Simulation summary

AlB2-type MoB2 | r2SCAN meta-GGA | unit-cell volume (3 atoms): 26.24 Å³
Cd3HgZn3S7 [R3m, No. 160] | GGA-PBEsol | unit cell volume (hexagonal axes, 42 atoms): 941.8 Å³
Cs2PrSbSe [C2/m, No. 12] | GGA-PBE | unit cell volume: 1009 Å³ | number of atoms in the cell: 20
Ta6O [C2/m, No. 12] | r2SCAN meta-GGA | conventional cell volume (Z = 4): 458.2 Å³
RbAg2Te2 [I4/mmm, No. 139] | r2SCAN+rVV10 | volume of the conventional unit cell (10 atoms): 299.5 Å³ | volume per atom: 29.95 Å³
γ-Nb4N3 [I4/mmm] | MACE-MPA-0 (machine-learned potential) | unit cell volume: 168.8 Å³ | number of formula units Z: 2
SrNiGe3 [I4mm] | r2SCAN+rVV10 | unit cell volume (Z = 2): 187.6 Å³ | volume per atom: 18.76 Å³
thoreaulite (SnTa2O6) | GGA-PBE | volume of the conventional unit cell (Z = 4): 482.8 Å³ | volume per atom: 13.41 Å³
SbGaSe2Te [R3m, No. 160] | PBE+D3(BJ) | volume of the conventional unit cell (hexagonal axes, Z = 3): 383.5 Å³
ordered Sr0.25Ca0.75Se [Pm-3m, No. 221] | PET-OMAD-S (machine-learned potential) | volume of the unit cell (8 atoms): 211.8 Å³
Ti4ZnGeC2 [P-6m2, No. 187] | GGA-PBE | cell volume (8 atoms): 109.5 Å³ | volume per atom: 13.69 Å³
Co4ZnGa3 [P4/mmm, No. 123] | r2SCAN meta-GGA | cell volume (Z = 1): 93.60 Å³ | volume per atom: 11.70 Å³
NiIBr [P6_3mc, No. 186] | r2SCAN+rVV10 | unit cell volume: 157.4 Å³ | number of atoms in the cell: 6
Er5As4Se [Immm, No. 71] | r2SCAN meta-GGA | unit cell volume: 471.0 Å³ | number of formula units Z: 2
MgScHf [P4/nmm, No. 129] | HISS | cell volume (6 atoms): 140.5 Å³
Ti3TaC2N2 [R-3m, No. 166] | r2SCAN meta-GGA | cell volume V (hexagonal axes, Z = 3): 241.9 Å³ | volume per atom: 10.08 Å³